Simulation summary

Si2C3 (space group C2/m, monoclinic); PBEsol; unit cell volume (Z = 4): 196.9 Å³
K4HgP2 (space group R-3m, rhombohedral); PBEsol; conventional cell volume (hexagonal axes, 21 atoms): 732.9 Å³; volume per atom: 34.90 Å³
NaSnP (space group R3m, rhombohedral); r2SCAN+rVV10; volume of the unit cell (hexagonal axes): 230.7 Å³; number of atoms in the cell: 9; volume per atom: 25.63 Å³
BiAuO2 (space group C2/m, monoclinic); r2SCAN; conventional cell volume (24 atoms): 424.8 Å³
LuPtSi (space group Pnma, orthorhombic); r2SCAN; unit-cell volume (12 atoms): 212.5 Å³
germanium disulphide (GeS2) (space group P3_121, trigonal); r2SCAN+D3(BJ); unit cell volume: 203.5 Å³; number of formula units Z: 3; volume per atom: 22.61 Å³
V12CuGe3 (space group Pmmm, orthorhombic); r2SCAN; cell volume (Z = 1): 212.6 Å³
MnMo2O4 (space group P2/m, monoclinic); r2SCAN+U; cell volume V: 86.45 Å³; number of formula units Z: 1
MgLa3Y2 (space group P4/mmm, tetragonal); PBEsol; unit-cell volume: 191.5 Å³; number of formula units Z: 1
V2NbMoO8 (space group Pm); PBE; unit cell volume (12 atoms): 131.7 Å³
W2S3Te (space group P1, triclinic); HSE06+D3(BJ); cell volume V: 110.8 Å³; number of formula units Z: 1
SrRu2O4 (space group P4/mmm, tetragonal); r2SCAN; volume of the unit cell (Z = 1): 95.48 Å³; volume per atom: 13.64 Å³